{"compound": "AlFe6Nb5", "space_group": "Immm, #71", "method": "r2SCAN meta-GGA", "formation energy per atom [eV per atom]": 0.0}
{"compound": "Au2Pd8P", "space_group": "Immm, #71", "method": "r2SCAN meta-GGA", "Bader partial charge averaged over Pd sites [e]": 0.01, "Bader partial charge averaged over Au sites [e]": -0.20, "Bader partial charge averaged over P sites [e]": 0.34}
{"compound": "GaHg2CuTe4", "space_group": "I-4, #82", "system": "Mg replacing Cu (Mg_Cu), on 1 of 5 sublattice sites", "method": "GGA-PBEsol", "calculated HOMO-LUMO gap [eV]": 0.000}
{"compound": "CaKHF2", "space_group": "P4/mmm, #123", "method": "HSE06 hybrid DFT", "calculated bandgap [eV]": 5.7}
{"compound": "hafnium zirconate", "space_group": "Pc, #7", "system": "vacancy–H defect pair (V_Zr–H_i), ordered alloy structure", "method": "HSE06 hybrid DFT", "remark": "the host may rearrange around v_Zr–H_i(+2); a lower state of v_Zr–H_i(+2) may be missing; shallow levels aren't counted", "highest thermodynamically stable charge state [e]": 2}
{"compound": "gallium(III) nitride", "system": "O–F defect pair (O_N–F_i)", "method": "HSE06 hybrid DFT", "remark": "O_N–F_i(+2) can rearrange into a lower defect", "(0/+2) transition level above the valence band [eV]": 0.11, "(0/+2) transition level below the conduction band [eV]": 3.09}
{"compound": "MgNa2Rb3F9", "space_group": "P-3m1, #164", "method": "r2SCAN meta-GGA", "rubidium 4p occupation number per atom": 6.0, "centroid of the occupied Rb 4p PDOS (E_F = 0) [eV]": -6.73, "fluorine 2p occupation number per atom": 5.7, "centroid of the occupied F 2p PDOS (E_F = 0) [eV]": -1.08}
{"compound": "AgNi12Sb3", "space_group": "P4/mmm, #123", "method": "r2SCAN meta-GGA", "antimony 5p occupation number per atom": 3.5, "centroid of the occupied Sb 5p PDOS (E_F = 0) [eV]": -5.44}
{"compound": "Pu3NH5", "space_group": "C2/c, #15", "method": "r2SCAN meta-GGA", "VB1–VB2 splitting in the spin channel of the VBM [eV]": 0.00}
{"compound": "SnZnIrRh", "space_group": "F-43m, #216", "method": "r2SCAN meta-GGA", "optical dielectric constant (real part, 633 nm)": 4.7, "absorptive part ε_2 of the complex permittivity for 633 nm light": 16}
{"compound": "BiSnSc4N", "space_group": "Cmcm, #63", "method": "r2SCAN meta-GGA", "cell volume per atom [Å³ per atom]": 21}
{"compound": "C13H11FeNO", "space_group": "P-1, #2", "method": "HSE06 hybrid DFT", "calculated bandgap [eV]": 4.2}
{"compound": "WPuN3", "space_group": "R3c, #161", "method": "r2SCAN meta-GGA", "plutonium 6d occupation number per atom": 1.3, "centroid of the occupied Pu 6d PDOS (E_F = 0) [eV]": -4.55, "plutonium 5f occupation number per atom": 5.2, "centroid of the occupied Pu 5f PDOS (E_F = 0) [eV]": -0.93, "tungsten 5d occupation number per atom": 3.4, "centroid of the occupied W 5d PDOS (E_F = 0) [eV]": -5.40}
{"compound": "GaCrIr2", "space_group": "P4/mmm, #123", "method": "r2SCAN meta-GGA", "gallium 4p occupation number per atom": 2.3, "centroid of the occupied Ga 4p PDOS (E_F = 0) [eV]": -5.16}
{"compound": "In3Ge3Te5", "space_group": "P1, #1", "method": "r²SCAN+rVV10", "formation energy per atom [eV per atom]": -0.2}
{"compound": "CsNbP2O8", "space_group": "C2/m, #12", "method": "HSE06 hybrid DFT", "calculated bandgap [eV]": 4.3}
{"compound": "RbNaOs2O8", "space_group": "C2/m", "method": "r2SCAN meta-GGA", "EFG tensor eigenvalue V_zz for Rb [×10²¹ V/m²]": -6.32, "Rb-site field-gradient asymmetry parameter": 0.04, "absolute value of the nuclear quadrupole coupling constant of rubidium [MHz]": 20.4, "position of the highest-frequency peak in the rubidium NQR spectrum [MHz]": 10.2, "EFG tensor eigenvalue V_zz for Na [×10²¹ V/m²]": -0.24, "Na-site field-gradient asymmetry parameter": 0.57}
{"compound": "C6H8N2O2", "space_group": "P21/c, #14", "system": "1.5 GPa", "method": "HSE06+D3", "maximum first-shell bond length around carbon [Å]": 1.472, "relative volume change [%]": -8.321}
{"compound": "Sn4CaBa", "space_group": "F-43m, #216", "method": "r2SCAN meta-GGA", "wavelength at the reflectance minimum [nm]": 420, "R at the reflectance dip [%]": 53}
{"compound": "ZnCaSrP2", "space_group": "Cmc21, #36", "system": "(001)-plane biaxial strain: -1%", "method": "HSE06 hybrid DFT", "calculated smallest direct gap [eV]": 1.906, "energy relative to the unstrained structure [meV/atom]": 1.826, "direction-averaged in-plane stress σ_ip (positive for tension) [GPa]": -1.188}
{"compound": "U3F12·H2O", "space_group": "Cm, #8", "method": "r²SCAN+U", "compression modulus [GPa]": 82}
{"compound": "IrScBaO6", "space_group": "P312, #149", "method": "PBEsol+SOC", "density of electronic states g(E) within roughly 0.2 eV on either side of the Fermi level [states/eV per atom]": 0.742, "largest atomic spin magnetic moment [μB]": 0.394, "max. abs. orbital moment on a single atom [μB]": 0.107}
{"compound": "Pt4TiHf3", "space_group": "Pm, #6", "method": "r2SCAN meta-GGA", "nearest-neighbour Hf–Pt distance [Å]": 2.69, "nearest-neighbour Ti–Pt distance [Å]": 2.69}
{"compound": "TaN(10-10) [P-6m2] deposited on BeS(110) [F-43m]", "method": "r²SCAN+rVV10", "remark": "this method failed a lab check: work of separation", "work of separation (WoS) [J/m2]": 0.328}
{"compound": "MoTiW2Se8", "space_group": "Pmm2, #25", "system": "neutral Se-site vacancy (V_Se) (next to 2 Ti and 1 W), 24-atom simulation cell", "method": "MS-PBEl", "remark": "doubtful: the average over energy may be far from the value at the Fermi level itself, and can even change the other way", "density of electronic states g(E) within roughly 0.4 eV on either side of the Fermi level [states/eV per atom]": 0.160}
{"compound": "Ir5Ru", "space_group": "Cmmm, #65", "system": "(001)-plane biaxial strain: +2%", "method": "PBEsol+DMFT", "largest long-lived d-shell local moment in the paramagnetic state [μB]": 0.123, "largest instantaneous d-shell magnetic moment [μB]": 1.578, "quasi-particle mass in units of the bare band mass": 1.043}
{"compound": "AlGaN2(010) [Pmc21] [wurtzite (10-10)] with an Ag3PS4(110) [Pmn21] overlayer", "method": "r²SCAN+rVV10 with HSE06 band edges", "valence band offset (Ag3PS4 relative to AlGaN2) [eV]": 1.00, "conduction band offset (Ag3PS4 relative to AlGaN2) [eV]": -1.09}
{"compound": "Al2Mo5Ru", "space_group": "P-4m2, #115", "method": "HSE06 hybrid DFT", "remark": "doubtful: it includes the strain energy of another functional's geometry", "formation energy per atom [eV per atom]": -0.2}
{"compound": "Al2CS", "space_group": "I-42d, #122", "method": "time-dependent r²SCAN", "TDDFT principal electron energy-loss peak position [eV]": 19.2}
{"compound": "lithium orthogermanate", "space_group": "Cmcm, #63", "system": "Cl replacing O (Cl_O), at (0, 0.2, 0.51), Wyckoff 8f", "method": "HSE06 hybrid DFT", "remark": "further charges may be stable", "(-1/+1) transition level above the valence band [eV]": 4.48, "(-1/+1) transition level below the conduction band [eV]": 1.71}
{"compound": "TaZrTlO6", "space_group": "P42nm, #102", "method": "r2SCAN meta-GGA", "tantalum 5d occupation number per atom": 2.3, "centroid of the occupied Ta 5d PDOS (E_VBM = 0) [eV]": -3.75, "oxygen 2p occupation number per atom": 4.9, "centroid of the occupied O 2p PDOS (E_VBM = 0) [eV]": -2.36}
{"compound": "a-Al21Hf15.8O63.2", "method": "r2SCAN meta-GGA", "remark": "a learned potential made the glass", "static relative permittivity": 13.909}